Formula  Space group  Theory  Remark  O2 release energy [eV per molecule]
Co8(AsPO7)(P2O7)3  P1  r²SCAN+U  the crystal is unstable  2.52